DFT results

Calculations on V$_{6}$MnCo (space group Pm$\bar{3}$, no. 200) with r²SCAN yield an E$_{f}$ of -0.10 eV/atom.
With r²SCAN, we obtain for NbCu3Pb10 (space group I4/m) a D$_{calc}$ of 11.10 g/cm^3, a decomposition energy (negative if stable) of 155 meV per atom, a cohesive energy of the solid of 3.16 eV/atom and an electronic density of states at the Fermi level N(E$_{F}$) of 0.50 per eV per atom.
Calculations on FeCo6Ga3 (space group P21/m) with r²SCAN yield a shear modulus of 93 GPa and a modulus of elasticity of 241 GPa.
With HSE06, we obtain for CsNiAsO4 (space group R-3) a computed minimum direct band gap of 4.77 eV.
Calculations on InBAl$_{6}$N$_{8}$ (space group P3m1, no. 156) with HSE06 yield a computed electronic band gap of 2.31 eV.
With r²SCAN+rVV10, we obtain for InAlS2 (space group P63mc) a volume of 23.8 Å3/atom.
Calculations on electron carriers in tetragonal barium tungsten oxide with r²SCAN + SOC yield a Seebeck coefficient S at T = 600 K and doping concentration 1e+18 cm⁻³ of -797 uV/K, a Seebeck coefficient S at T = 600 K and doping concentration 1e+19 cm⁻³ of -599 uV/K, a Seebeck coefficient S at T = 600 K and doping concentration 1e+20 cm⁻³ of -401 uV/K and a Seebeck coefficient S at T = 600 K and doping concentration 1e+21 cm⁻³ of -207 uV/K.
With r²SCAN, we obtain for the neutral Ga vacancy in Ti$_{2}$GaC (space group R$\bar{3}$m, no. 166) (64 atoms per supercell) a DOS near E$_{F}$ (about ±0.4 eV) of 0.394 states/eV per atom.
Calculations on Se on S's site in AuAsS (space group Pca21) (in the growth that favours it most) with r²SCAN+rVV10 with HSE06 band edges yield a formation energy with the Fermi level at midgap of -0.01 eV.
With r²SCAN with HSE06 band edges, we obtain for the W vacancy in kiddcreekite (Cu$_{6}$SnWS$_{8}$) (in the growth regime where the defect forms most readily) a formation energy (charge -3, Fermi level at VBM) of 6.66 eV.
Calculations on ScZr$_{5}$P$_{6}$ (space group C2/m, no. 12) with r²SCAN yield a CIELAB lightness L* of 66, an a* value of 0.00, a CIE b* of -4 and a chroma in the CIE L*a*b* colour space of 4.
With r²SCAN+rVV10, we obtain for Y2RhBi (space group P21/m) a 46 component of the elastic stiffness tensor in Voigt notation of 3.0 GPa.
Calculations on magnesium manganese(III) oxide (space group I4$_{1}$/a, no. 88) (evaluated at temperature T = 300 K) with r²SCAN+U yield a median mean free path (MFP) of heat-conducting phonons of 75 nm, a median v$_{g}$ of heat-carrying phonons of 4.0 km/s and a median heat-carrier lifetime of 15 ps.
Calculations on CuAu-I-type MnPd with r²SCAN yield a F$_{vib}$ including zero-point energy at 50 K of 30 meV per atom, a F$_{vib}$ including zero-point energy at 100 K of 27 meV per atom, a F$_{vib}$ including zero-point energy at 200 K of 9 meV per atom, a F$_{vib}$ including zero-point energy at 298 K of -20 meV per atom, a F$_{vib}$ including zero-point energy at 600 K of -153 meV per atom and a F$_{vib}$ including zero-point energy at 1000 K of -388 meV per atom.
Calculations on the Ba vacancy in BaAgScS$_{3}$ (space group Pnma, no. 62) with r²SCAN with HSE06 band edges yield a (0/-) charge transition level above the VBM of 0.04 eV, a (0/-) charge transition level below the CBM of 1.85 eV, a (-/2-) charge transition level above the VBM of 0.14 eV and a (-/2-) charge transition level below the CBM of 1.74 eV.
Calculations on Ru$_{3}$Te$_{2}$ (space group R32, no. 155) with GGA-PBEsol yield a computed electronic band gap of 0.00 eV.